Formula & Space group & Functional & Result \\
\hline
AlSrSi & P-6m2, No. 187 & r²SCAN & imaginary dielectric function ε$_2$ (interband only) at 0.5 eV 0.00; imaginary dielectric function ε$_2$ (interband only) at 0.75 eV 0.56; imaginary dielectric function ε$_2$ (interband only) at 1 eV 19; imaginary dielectric function ε$_2$ (interband only) at 1.25 eV 9.9; imaginary dielectric function ε$_2$ (interband only) at 1.5 eV 5.6; imaginary dielectric function ε$_2$ (interband only) at 2 eV 5.3 \\
Zn$_3$Pt$_2$Sr$_3$ & Cmcm, No. 63 & r²SCAN & imaginary dielectric function ε$_2$ (interband only) at 3 eV 7.5; imaginary dielectric function ε$_2$ (interband only) at 5 eV 4.0 \\